- InGa2Al3As6 in No. 157: r²SCAN unit cell volume (Z = 1) 284.0 Å³